DFT results

Ni2PtSi4 (space group R-3m, no. 166) was studied in r²SCAN, where its isochoric molar heat capacity at 50 K equals 28.7 J/(mol K), its isochoric molar heat capacity at 100 K equals 74.2 J/(mol K), its isochoric molar heat capacity at 200 K equals 131.6 J/(mol K), its isochoric molar heat capacity at 298 K equals 152.6 J/(mol K), its isochoric molar heat capacity at 600 K equals 168.7 J/(mol K) and its isochoric molar heat capacity at 1000 K equals 172.2 J/(mol K). Within r²SCAN, Na4Ga3Ge3O12Br (space group P-43n, no. 218) is found to have an isochoric molar heat capacity at 50 K of 94 J/(mol K), an isochoric molar heat capacity at 100 K of 218 J/(mol K), an isochoric molar heat capacity at 200 K of 361 J/(mol K), an isochoric molar heat capacity at 298 K of 437 J/(mol K), an isochoric molar heat capacity at 600 K of 527 J/(mol K) and an isochoric molar heat capacity at 1000 K of 557 J/(mol K). Within r²SCAN, M-type GdTaO4 (space group C2/c) is found to have an isochoric molar heat capacity at 50 K of 20.4 J/(mol K), an isochoric molar heat capacity at 100 K of 51.0 J/(mol K), an isochoric molar heat capacity at 200 K of 92.4 J/(mol K), an isochoric molar heat capacity at 298 K of 114.6 J/(mol K), an isochoric molar heat capacity at 600 K of 138.6 J/(mol K) and an isochoric molar heat capacity at 1000 K of 145.2 J/(mol K). Sr3CaPtO6 (space group R-3c, no. 167) was studied in r²SCAN, where its isochoric molar heat capacity at 50 K equals 38 J/(mol K), its isochoric molar heat capacity at 100 K equals 106 J/(mol K), its isochoric molar heat capacity at 200 K equals 189 J/(mol K), its isochoric molar heat capacity at 298 K equals 227 J/(mol K), its isochoric molar heat capacity at 600 K equals 261 J/(mol K) and its isochoric molar heat capacity at 1000 K equals 270 J/(mol K). Measurements on Al2Se3 (Cc) find a heat capacity of 118 J/(mol K) (monoclinic, 298.15 K). Within r²SCAN, Al2Se3 (space group Cc, no. 9) is found to have an isochoric molar heat capacity at 50 K of 36.5 J/(mol K), an isochoric molar heat capacity at 100 K of 68.0 J/(mol K), an isochoric molar heat capacity at 200 K of 100.0 J/(mol K), an isochoric molar heat capacity at 298 K of 112.0 J/(mol K), an isochoric molar heat capacity at 600 K of 121.0 J/(mol K) and an isochoric molar heat capacity at 1000 K of 123.5 J/(mol K). Within r2SCAN+U, Zn2VO4 (space group Imma, no. 74) is found to have an isochoric molar heat capacity at 50 K of 18.9 J/(mol K), an isochoric molar heat capacity at 100 K of 54.6 J/(mol K), an isochoric molar heat capacity at 200 K of 108.5 J/(mol K), an isochoric molar heat capacity at 298 K of 135.8 J/(mol K), an isochoric molar heat capacity at 600 K of 163.1 J/(mol K) and an isochoric molar heat capacity at 1000 K of 170.1 J/(mol K). Ag2Ga2GeO6 (space group C2/m, no. 12) was studied in r²SCAN, where its isochoric molar heat capacity at 50 K equals 40 J/(mol K), its isochoric molar heat capacity at 100 K equals 87 J/(mol K), its isochoric molar heat capacity at 200 K equals 164 J/(mol K), its isochoric molar heat capacity at 298 K equals 209 J/(mol K), its isochoric molar heat capacity at 600 K equals 254 J/(mol K) and its isochoric molar heat capacity at 1000 K equals 267 J/(mol K). Experimentally, Sr(NO3)2 (Pa-3) has a heat capacity of 150 J/(mol K) (298 K). Within r²SCAN, Sr(NO3)2 (space group Pa-3) is found to have an isochoric molar heat capacity at 50 K of 41.4 J/(mol K), an isochoric molar heat capacity at 100 K of 87.3 J/(mol K), an isochoric molar heat capacity at 200 K of 119.7 J/(mol K), an isochoric molar heat capacity at 298 K of 141.3 J/(mol K), an isochoric molar heat capacity at 600 K of 184.5 J/(mol K) and an isochoric molar heat capacity at 1000 K of 207.0 J/(mol K).